DFT results

YBi7Au8O24 (yttrium bismuth gold oxide) (Pm) by r2SCAN with the gap of HSE06, with independent particles -> film k at 633 nm 0.00, refractive index n of the film at 633 nm 2.64
Ta2Mo2O11 (tantalum molybdenum oxide) (R-3m) by r2SCAN+rVV10 with the gap of HSE06, with independent particles -> film k at 633 nm 0.00, refractive index n of the film at 633 nm 2.13